With PET-MAD-S 1.6 (machine-learned potential), we obtain for Ga2S2Se (I41md, No. 109) a unit cell volume (20 atoms) of 495.7 Å³ and a volume per atom of 24.79 Å³.

With DFT (r2SCAN), we obtain for Ba2CuTe3 (P-1) a cell volume of 2696 Å³ and a number of formula units Z of 12.

Calculations on RbNa2ScF6 (R3c, No. 161) with DFT (LDA) yield a conventional cell volume (hexagonal axes, 60 atoms) of 828.6 Å³ and a volume per atom of 13.81 Å³.

Calculations on Rh3Ni3Ru2Al8 (P4/mmm, No. 123) with DFT-PBEsol yield a cell volume V (Z = 1) of 202.4 Å³ and a volume per atom of 12.65 Å³.

Calculations on Au6InAl (P4/mmm, No. 123) with DFT-PBEsol yield a unit cell volume of 137.7 Å³ and a number of atoms in the cell of 8.

Calculations on Sc4In3N7 (R3m, No. 160) with DFT-PBEsol yield a conventional cell volume (hexagonal axes) of 493.2 Å³ and a number of atoms in the cell of 42.

With r2SCAN+rVV10, we obtain for Pd4PbGeAs2 (Pm) a cell volume of 142.2 Å³ and a number of formula units Z of 1.

Calculations on ZnIn2SnSb4 (I-42m, No. 121) with PBEsol+D3(BJ) yield a unit cell volume of 507.5 Å³ and a number of atoms in the cell of 16.